First-principles data

InN4ScY2 (Cmmm)
functional: PBEsol
volume per atom: 13.2 Å³ per atom